We ran r2SCAN on Mg12Ag2Ga5 (C2/m) and found that its mean Bader basin volume (Mg) is 8.9 Å³, its mean Bader basin volume (Ag) is 46.6 Å³ and its mean Bader basin volume (Ga) is 36.6 Å³.
We ran r2SCAN with HSE06 band edges on N vacancy in BeGeN2 (I-42d) (in equilibrium with the phases into which the crystal would decompose) and found that its formation energy with Fermi level in mid gap is 1.93 eV.
When AgZnF5 (P-1) is calculated with r2SCAN, the nearest neighbours (Zn–F) is 1.87 Å and the nearest neighbours (Ag–F) is 1.93 Å.
When SrPdO3 (P63mc) is calculated with PET-MAD-S 1.6 (machine-learned potential), the elastic constant C44 is 5.96 GPa and the Poisson's ratio (Hill average) is 0.344.